Simulation summary

Q: What does r²SCAN give for AlIr2Mg3Y3 (P-62m, hexagonal)?
A: The DOS(EF) is 0.53 per eV per atom.

Task: estimate the r²SCAN result for AlCr5Ta6 (Immm, orthorhombic).
Answer: DOS(EF) 0.78 per eV per atom

Task: estimate the r²SCAN result for Al8Fe4Zr (I4/mmm, tetragonal).
Answer: DOS(EF) 0.42 per eV per atom

Q: What does r²SCAN give for Co3In2V (P4/mmm, tetragonal)?
A: The DOS(EF) is 0.56 per eV per atom.

Q: What does r²SCAN give for Au2CaSi2 (I4/mmm, tetragonal)?
A: The DOS(EF) is 0.26 per eV per atom.

Q: What does r²SCAN give for Ag8Mg (I4/mmm, tetragonal)?
A: The DOS(EF) is 0.29 per eV per atom.

Task: estimate the r²SCAN result for AgZn7 (Fm-3m, cubic).
Answer: DOS(EF) 0.31 per eV per atom

Task: estimate the r²SCAN result for BaMg5 (F-43m, cubic).
Answer: DOS(EF) 0.63 per eV per atom

Q: What does r²SCAN give for BGdNi4 (P6/mmm, hexagonal)?
A: The DOS(EF) is 0.36 per eV per atom.

Q: What does r²SCAN give for Nb2Rh9V (P4/mmm, tetragonal)?
A: The DOS(EF) is 0.49 per eV per atom.

Task: estimate the r²SCAN result for RhSnZn (P4/nmm, tetragonal).
Answer: DOS(EF) 0.40 per eV per atom

Task: estimate the r²SCAN result for Ir2RuW3 (P4/mmm, tetragonal).
Answer: DOS(EF) 0.58 per eV per atom

Task: estimate the r²SCAN+rVV10 result for Ce2Rb3Se6Th (C2/m, monoclinic).
Answer: DOS(EF) 0.69 per eV per atom

Task: estimate the r²SCAN result for Cr2Pd6Au (Fmmm).
Answer: DOS(EF) 0.92 per eV per atom

Q: What does r²SCAN give for BaZn (Pm-3m, cubic)?
A: The DOS(EF) is 0.72 per eV per atom.

Q: What does r²SCAN give for ordered CoGe0.5Si0.5 (P21, monoclinic)?
A: The DOS(EF) is 0.19 per eV per atom.